{"formula": "BaPtGe (barium platinum germanide)", "sg": "P2_13", "case": "(001) facet, 13.5 Å thick film", "xc": "r²SCAN", "calculated band gap [eV]": 0.00}
{"formula": "LiTiPb2O6 (lithium titanium lead oxide)", "sg": "R3", "xc": "GGA-PBEsol", "calculated band gap [eV]": 0.00}